Crystal	Symmetry	Functional	Result
La4B2N5	#12	DFT-r2SCAN	shear modulus 74 GPa; Young's modulus 188 GPa
CsSrFe3O6	#4	r²SCAN+U	shear modulus 18 GPa; Young's modulus 48 GPa
YAl2ThO5N	Pmc21	DFT-r2SCAN	shear modulus 129 GPa; Young's modulus 321 GPa
K2NaInSb2	#64	DFT-r2SCAN	shear modulus 13 GPa; Young's modulus 32 GPa
BaMnF6	#166	r²SCAN+U	shear modulus 27 GPa; Young's modulus 71 GPa
SrAlO(BO3)	#56	DFT-r2SCAN	shear modulus 27.7 GPa; Young's modulus 73.0 GPa; Poisson ratio 0.32; density 3.27 g/cm³; hydrostatic bulk modulus 62.7 GPa; universal anisotropy index 1.6
CoAuS2	#166	DFT-r2SCAN	shear modulus 48.6 GPa; Young's modulus 128 GPa; Poisson ratio 0.32; density 7.89 g/cm³; hydrostatic bulk modulus 109 GPa; universal anisotropy index 2.0
ZrTa2C3	#71	DFT-r2SCAN	shear modulus 215 GPa; Young's modulus 522 GPa
Sr3Cu2TaO9	#164	DFT-r2SCAN	shear modulus 83.9 GPa; Young's modulus 214 GPa; Poisson ratio 0.27; density 6.70 g/cm³; hydrostatic bulk modulus 158 GPa; universal anisotropy index 0.08
BaGa2(P2O7)2	#2	DFT-r2SCAN	shear modulus 50.6 GPa; Young's modulus 121 GPa; Poisson ratio 0.19; density 3.78 g/cm³; hydrostatic bulk modulus 62.9 GPa; universal anisotropy index 0.30
Ba2Sb2O7	Imma	DFT-r2SCAN	shear modulus 76.3 GPa; Young's modulus 193 GPa; Poisson ratio 0.27; density 6.42 g/cm³; hydrostatic bulk modulus 139 GPa; universal anisotropy index 0.21
V3PdN	#221	DFT-r2SCAN	shear modulus 127 GPa; Young's modulus 317 GPa; Poisson ratio 0.25; density 7.39 g/cm³; hydrostatic bulk modulus 207 GPa; universal anisotropy index 0.10
ZnBeTe2	#8	r²SCAN+rVV10	shear modulus 32.6 GPa; Young's modulus 81.9 GPa; Poisson ratio 0.26; density 5.45 g/cm³; hydrostatic bulk modulus 56.4 GPa; universal anisotropy index 0.49
Bi5Se8	F-43m	r²SCAN+rVV10	shear modulus 4.4 GPa; Young's modulus 12.6 GPa; Poisson ratio 0.43; density 6.49 g/cm³; hydrostatic bulk modulus 31.2 GPa; universal anisotropy index 0.09
ZrGaAl	#62	DFT-r2SCAN	shear modulus 80.6 GPa; Young's modulus 197 GPa; Poisson ratio 0.22; density 5.91 g/cm³; hydrostatic bulk modulus 119 GPa; universal anisotropy index 0.10
ReOs6Ir	#25	DFT-r2SCAN	shear modulus 270 GPa; Young's modulus 668 GPa
BaCuSi2P3	P21/m	DFT-r2SCAN	shear modulus 26.9 GPa; Young's modulus 66.3 GPa; Poisson ratio 0.23; density 3.80 g/cm³; hydrostatic bulk modulus 39.5 GPa; universal anisotropy index 1.5
CaZr(BO3)2	#148	DFT-r2SCAN	shear modulus 59 GPa; Young's modulus 152 GPa
Au2SiBi	#166	DFT-r2SCAN	shear modulus 21.0 GPa; Young's modulus 58.9 GPa; Poisson ratio 0.40; density 12.4 g/cm³; hydrostatic bulk modulus 99.7 GPa; universal anisotropy index 9.1
Y4HfN5	I4/m	r²SCAN+rVV10	shear modulus 144 GPa; Young's modulus 347 GPa
SrGe(PO4)2	#12	DFT-r2SCAN	shear modulus 60.3 GPa; Young's modulus 147 GPa; Poisson ratio 0.22; density 3.97 g/cm³; hydrostatic bulk modulus 76.4 GPa; universal anisotropy index 0.79
LaCdPO	#166	DFT-r2SCAN	shear modulus 46.1 GPa; Young's modulus 117 GPa; Poisson ratio 0.27; density 6.06 g/cm³; hydrostatic bulk modulus 85.1 GPa; universal anisotropy index 0.01
Zr2Ir2In	#127	DFT-r2SCAN	shear modulus 60.6 GPa; Young's modulus 162 GPa; Poisson ratio 0.34; density 11.9 g/cm³; hydrostatic bulk modulus 168 GPa; universal anisotropy index 0.27
La4YBi5	#87	r²SCAN+rVV10	shear modulus 31.2 GPa; Young's modulus 78.6 GPa; Poisson ratio 0.26; density 7.94 g/cm³; hydrostatic bulk modulus 54.3 GPa; universal anisotropy index 1.6